{"formula": "Ba3Tb2O5Cl2", "sg": "I4/mmm", "xc": "r2SCAN", "ab-plane effective electron mass [m0]": 0.55, "electron effective mass along c [m0]": 1.5}
{"formula": "KVO2(HPO4)", "sg": "Pbca", "xc": "r2SCAN", "electron effective mass along the a axis [m0]": 1.9}
{"formula": "K4La3YS8", "sg": "R-3m", "xc": "r²SCAN+rVV10", "ab-plane effective electron mass [m0]": 0.69, "electron effective mass along c [m0]": 0.87}
{"formula": "monocarboaluminate (Ca4Al2(CO3)(OH)12·5H2O)", "xc": "r²SCAN+rVV10", "electron effective mass at 25° from [1−11] [m0]": 0.53, "electron effective mass at 12° from [11−1] [m0]": 0.54, "electron effective mass at 9° from [1−1−1] [m0]": 0.64}
{"formula": "RuIn3", "sg": "P4_2/mnm", "xc": "r2SCAN", "ab-plane effective electron mass [m0]": 1.7, "electron effective mass along c [m0]": 0.79}
{"formula": "RbSrCrO4", "sg": "P21/m", "xc": "r²SCAN+U", "electron effective mass along [010] [m0]": 3.1, "electron effective mass at 4° from the a axis [m0]": 4.2, "electron effective mass at 4° from c* [m0]": 12}
{"formula": "RbCrPuO6", "sg": "P2_1", "xc": "r2SCAN", "electron effective mass along [010] [m0]": 5.2, "electron effective mass at 22° from the a axis [m0]": 19, "electron effective mass at 8° from [101] [m0]": 30}
{"formula": "LiLa(CN2)2", "sg": "P2_1/m", "xc": "r2SCAN", "electron effective mass along [010] [m0]": 1.7, "electron effective mass at 4° from [101] [m0]": 3.7, "electron effective mass at 24° from the a axis [m0]": 16}
{"formula": "BaCl2F8", "sg": "I-4", "xc": "r2SCAN", "ab-plane effective electron mass [m0]": 6.4, "electron effective mass along c [m0]": 8.9}
{"formula": "Cs4HBr2Cl", "sg": "P2/m", "xc": "r²SCAN+rVV10", "electron effective mass along [010] [m0]": 0.62, "electron effective mass at 9° from [101] [m0]": 0.71, "electron effective mass at 9° from [10−1] [m0]": 1.0}
{"formula": "C14H8O2N2Br2", "sg": "P-1", "xc": "r²SCAN+rVV10", "electron effective mass at 5° from the a axis [m0]": 1.7, "effective electron mass along a direction 12° from [010] [m0]": 6.4, "electron effective mass at 8° from c* [m0]": 17}
{"formula": "NaCoCrF6", "sg": "P-31c", "xc": "r²SCAN+U", "ab-plane effective electron mass [m0]": 45}
{"formula": "CsPmGeBr6", "sg": "P312", "xc": "r²SCAN+rVV10", "ab-plane effective electron mass [m0]": 1.7, "electron effective mass along c [m0]": 2.9}
{"formula": "SrBiO2F", "sg": "P21/m", "xc": "r2SCAN", "electron effective mass along the a axis [m0]": 0.52, "electron effective mass along [010] [m0]": 0.58, "m_e* (⊥ ab) [m0]": 28}
{"formula": "Al2Si2O7", "sg": "C2/m", "xc": "r2SCAN", "conduction-band effective mass 8° off the bc-plane normal [m0]": 0.41, "electron effective mass along [010] [m0]": 0.44, "electron effective mass in a direction tilted 8 degrees from the c axis [m0]": 0.46}
{"formula": "C12H20Cl2N2O2Pd", "sg": "P2_1", "xc": "r²SCAN+rVV10", "electron effective mass along the a axis [m0]": 6.2}